Computed values

a-MgO-Al2O3-SiO2 (molar ratio 51.5:17:31.6) by r2SCAN (remark: a learned potential made the glass) → formation energy per atom (ΔE_f) -2.979 eV per atom
AsCuFLa in #129 by r2SCAN → absorptive part of the interband relative permittivity at 0.5 eV 7.0, absorptive part of the interband relative permittivity at 0.75 eV 4.5, absorptive part of the interband relative permittivity at 1 eV 3.2, absorptive part of the interband relative permittivity at 1.25 eV 2.5, absorptive part of the interband relative permittivity at 1.5 eV 2.1, absorptive part of the interband relative permittivity at 2 eV 9.8